## cubic Pb<sub>2</sub>FeNbO<sub>6</sub> (space group #225)
DFT-r2SCAN results
remark: not the ground state
volume: 12.8 Å³ per atom

## CaLaAuSi₃ (space group Fmmm, #69)
DFT-r2SCAN results
absorption of a small sphere in water (400 to 700 nm): 12 μm²/μm³
absorption of a small sphere in water (700 to 1350 nm): 6.6 μm²/μm³